First-principles data

Task: estimate the HSE06 hybrid DFT result for AlAgP₂S₆ [C2].
Answer: computed band gap 2.74 eV

Q: What does HSE06@PBE give for lithium hexafluoroarsenate [R-3] (at the lattice parameters of LiPF₆)?
A: The computed band gap is 7.95 eV.